TlAgMoCl6 in P21 by r2SCAN+U+rVV10 -> unit-cell volume (18 atoms) 461.5 Å³